Calculated properties

According to r²SCAN+rVV10, the (001) surface of Cu2CdGeTe4 in I-42m (ending in half a plane of Cu over 2 Te) has a scalar surface stress ½ Tr f (positive if tensile) of 0.1 N/m.
At the r²SCAN level, ZrOs₂ (101̄2) in P6₃/mmc (Zr-terminated, with 2 Os, Zr and Os beneath) shows a scalar surface stress ½ Tr f (positive if tensile) of 2.3 N/m.
According to r²SCAN+U, a (001) slab of orthorhombic LiVO(PO₄) (terminated by half a layer of O, with V, O, P, Li₂O₄, P, O, V and 4 O beneath) has a scalar surface stress ½ Tr f (positive if tensile) of 0.9 N/m.
At the r²SCAN+rVV10 level, BaMn₂Bi₂ (101) in I4/mmm (terminated by half a layer of Ba, with Mn beneath) shows a scalar surface stress ½ Tr f (positive if tensile) of -0.2 N/m.
At the r²SCAN level, the (01-12) surface of GaVO2 in R-3m (ending in O over GaV) shows a scalar surface stress ½ Tr f (positive if tensile) of -0.9 N/m.
According to r²SCAN, Ti₂Rh (101) in I4/mmm (Ti-terminated, with Rh beneath) has a scalar surface stress ½ Tr f (positive if tensile) of 2.9 N/m.
At the r²SCAN level, Ba₃Ag (010) in Cmcm (Ba-terminated, with 2 Ba beneath) shows a scalar surface stress ½ Tr f (positive if tensile) of 0.1 N/m.
According to r²SCAN, the (101) surface of NbIr in Pmma (ending in Ir over Nb) has a scalar surface stress ½ Tr f (positive if tensile) of 2.1 N/m.
At the r²SCAN level, MnP-type ZrTe (001) in Pnma (Te-terminated, with Zr beneath) shows a scalar surface stress ½ Tr f (positive if tensile) of 0.2 N/m.
At the r²SCAN level, TiPd₂ (101) in I4/mmm (Pd-terminated, with Ti beneath) shows a scalar surface stress ½ Tr f (positive if tensile) of 2.9 N/m.
According to r²SCAN, Ca₃Ir₃Zn (100) in Cmcm (Ca₃Ir₃Zn-terminated, with Ca₃Ir₃Zn beneath) has a scalar surface stress ½ Tr f (positive if tensile) of 1.2 N/m.
According to r²SCAN, the (001) surface of KBrO4 in Pnma (ending in O over O and K) has a scalar surface stress ½ Tr f (positive if tensile) of 0.3 N/m.
At the r²SCAN level, Heusler TbAg₂In (111) (terminated by half a layer of In, with Ag beneath) shows a scalar surface stress ½ Tr f (positive if tensile) of 0.7 N/m.
At the r²SCAN level, Mg₂ZnN₂ (211) in I4/mmm (Mg-terminated, with N beneath) shows a scalar surface stress ½ Tr f (positive if tensile) of 0.6 N/m.
At the r²SCAN+rVV10 level, AsTe (110) in Fm3̄m (terminated by half a layer of AsTe, with AsTe beneath) shows a scalar surface stress ½ Tr f (positive if tensile) of 0.5 N/m.
According to r²SCAN+rVV10, AsS₂ (101̄) in P2₁ (S-terminated, with S and As₂S₂ beneath) has a scalar surface stress ½ Tr f (positive if tensile) of -0.1 N/m.
According to r²SCAN+rVV10, Y₆Bi₅Se (101̄) in C2/m (Y₆Bi₅Se-terminated, with Y₆Bi₅Se beneath) has a scalar surface stress ½ Tr f (positive if tensile) of 1.3 N/m.
At the r²SCAN level, the (10-1) surface of MgHf5N6 in C2/m (ending in MgHf5N6 over MgHf5N6) shows a scalar surface stress ½ Tr f (positive if tensile) of 3.4 N/m.
According to r²SCAN, AgTaS₃ (001) in Cmcm (terminated by half a layer of Ag, with S beneath) has a scalar surface stress ½ Tr f (positive if tensile) of 1.7 N/m.